First-principles data

Crystal  Space group  Method  Remark  Result
Rh4O3  R32  r2SCAN  -  volume of the unit cell (hexagonal axes, 231 atoms) 2673 Å³
GeSnSi2O8  Immm  rigid-ion Morse (force field)  -  conventional cell volume 227.5 Å³; number of atoms in the cell 24
MoFeGe  F-43m  rev-vdW-DF2  -  cell volume 174.8 Å³; number of formula units Z 4; volume per atom 14.57 Å³
W2AuPd3  Pmm2  HSE06  -  volume of the conventional unit cell (Z = 1) 90.57 Å³
Mg2Zn3SSe4  R3m  PBEsol  -  unit cell volume (hexagonal axes, 30 atoms) 694.9 Å³
InGa4P5  R3m  MACE-MPA-0 (machine-learned potential)  -  cell volume (hexagonal axes) 661.3 Å³; number of formula units Z 3
K3TiF7  P4/mbm  PET-MAD-S 1.6 (machine-learned potential)  -  unit cell volume (22 atoms) 345.8 Å³; volume per atom 15.72 Å³
KMnAl10O17  R3m  PBE+U  -  volume of the conventional unit cell (hexagonal axes) 973.5 Å³; number of atoms in the cell 87
Sr8ZnAg  Cmmm  r2SCAN+rVV10  -  cell volume (Z = 2) 877.3 Å³
TiO2  P63/mmc  rigid-ion Morse (force field)  -  conventional cell volume 279.3 Å³; number of atoms in the cell 12
Hf4Zn2O  C2/m  r2SCAN  -  cell volume 234.1 Å³; number of formula units Z 2; volume per atom 16.72 Å³
In2AlNSb2  I-4m2  PET-OMAD-S (machine-learned potential)  -  conventional cell volume 302.8 Å³; number of atoms in the cell 12
NiAs-type TiSb  P63/mmc  r2SCAN  -  cell volume V 88.08 Å³; number of atoms in the cell 4
AgGaTeS  I212121  PET-OMAD-S+D3(BJ) (machine-learned potential)  -  cell volume 383.9 Å³; number of atoms in the cell 16; volume per atom 23.99 Å³
CsNbS2  P-6m2  WC  -  volume of the conventional unit cell 86.78 Å³; number of atoms in the cell 4
Cs3Cd2NbS6  C2/c  r2SCAN+rVV10  -  unit cell volume 1572 Å³; number of atoms in the cell 48
HfNbSi2  Pmmn  r2SCAN  -  volume of the conventional unit cell 128.7 Å³; number of atoms in the cell 8
K2NdP5O15  Cc  r2SCAN  -  cell volume 1297 Å³; number of atoms in the cell 92; volume per atom 14.10 Å³
Hf3GeN2  P63/mmc  r2SCAN  -  conventional cell volume 165.7 Å³; number of formula units Z 2
Hf2WB6  R-3m  r2SCAN  -  volume of the conventional unit cell (hexagonal axes, 27 atoms) 254.6 Å³
CoNiSi2  Pmm2  PBEsol  -  cell volume V (4 atoms) 44.34 Å³
Cd4HgTe5  P3m1  PBEsol  -  conventional cell volume 687.0 Å³; number of formula units Z 2; volume per atom 34.35 Å³
Ba2B10O17  P-1  HSE06  it relaxed far from the starting structure  unit-cell volume 635.7 Å³; number of atoms in the cell 58
Ni2O  Pn-3m  r2SCAN+U  -  conventional cell volume 70.80 Å³; number of atoms in the cell 6; volume per atom 11.80 Å³
NO2  P21  rev-vdW-DF2  -  conventional cell volume 155.8 Å³; number of atoms in the cell 12
Ag2C3S3  P-1  PET-OMAD-S (machine-learned potential)  -  conventional cell volume 277.2 Å³; number of formula units Z 2
PdInSn4  P4/mmm  HSE06  -  conventional cell volume 157.6 Å³; number of atoms in the cell 6
BeCd2Se2Te  P3m1  MACE-MPA-0 (machine-learned potential)  -  cell volume V (Z = 1) 164.4 Å³; volume per atom 27.41 Å³
InGa2AlSb4  Amm2  PET-OMat-S (machine-learned potential)  -  unit cell volume 506.8 Å³; number of formula units Z 2; volume per atom 31.68 Å³
ordered Sc0.5In0.5N  P4/mmm  r2SCAN  -  cell volume V 48.51 Å³; number of atoms in the cell 4
W2TlInO2Br8  P-1  r2SCAN+rVV10  -  cell volume V 359.9 Å³; number of formula units Z 1; volume per atom 25.71 Å³
LiRbS  P42/mmc  PBEsol+D3  -  cell volume V 171.6 Å³; number of atoms in the cell 6